First-principles data

compound  symmetry  system  method  remark  result
pirquitasite (AZTS)  I-4  -  HSE06 + spin-orbit coupling  -  ni at 900 K 1.5e+15 per cm³
Sc5CP2(110) surface  Pbam  top layer Sc, then ScP  r²SCAN  -  vacuum work function 3.11 eV
SnIn2MgO6  R3  -  r²SCAN  signs depend on the cell's orientation  NLO coefficient d33 -1.88 pm/V; NLO coefficient d11 1.24 pm/V; NLO coefficient d22 0.45 pm/V; NLO coefficient d31 -0.17 pm/V
InSc2Se  R3m  -  r²SCAN  -  ⟨q_Bader⟩(Sc) 1.44 e; ⟨q_Bader⟩(In) -1.28 e; ⟨q_Bader⟩(Se) -1.60 e
TiScLa2O6  P21/c  -  r2SCAN+U  -  energy above hull (E_hull) 3 meV/atom; volumetric mass density 5.98 g/cm3
L12 FeNi3  Pm-3m  +3% equibiaxial strain in (111)  MACE-MPA-0 (machine-learned potential)  -  energy difference ΔE with respect to the unstrained lattice 23.93 meV/atom; mean biaxial stress (tension positive) 10.67 GPa
P63mc GaN(10-10) on P42/mbc SeO2(100), fit 2  -  -  r2SCAN+rVV10 with HSE06 band edges  -  valence band offset ΔEv (positive if lower in SeO2) 3.34 eV; conduction band offset ΔEc (positive if lower in SeO2) 1.52 eV
C7H13EuN2O12  P-1  -  HSE  -  theoretical band gap 2.96 eV
CuBaB2O5  C2  -  RPBE  -  formation energy -2.09 eV/atom
MoO0.057Se1.943  R3m  random alloy  r2SCAN+rVV10  -  average Mo–Se nearest-neighbor distance 2.53 Å; average Mo–O nearest-neighbor distance 2.06 Å
RhBa8P3I4  R-3m  -  r2SCAN+rVV10  -  theoretical band gap 1.73 eV
Al2CoY  Cmcm  -  r²SCAN  -  bare intraband plasma frequency ħω_p 3.68 eV; minimum unscreened ħω_p over polarizations 2.96 eV; energy of the lowest-lying plasmon 15.18 eV; opaque-surface solar absorptance α_sol 44 %; T_lum (film thickness 10 nm) 25 %; spectral width of the hyperbolic regime 0.00 eV